With r²SCAN, we obtain for Mg12Ni5Ti2O21 in C2 a unit cell volume of 765.6 Å³, a number of atoms in the cell of 80 and a volume per atom of 9.570 Å³.

Calculations on As2 Ca3 P1 S3 Y3 in Cm with r2SCAN+D3(BJ) yield a unit cell volume of 564.8 Å³ and a number of atoms in the cell of 24.

Calculations on Ge1 Ni3 Si1 in P-6m2 with SevenNet-0 (machine-learned potential) yield a unit cell volume of 62.53 Å³ and a number of atoms in the cell of 5.

With GGA-PBEsol, we obtain for Fe2 Na6 O5 in Cm a unit cell volume (Z = 2) of 386.8 Å³ and a volume per atom of 14.88 Å³.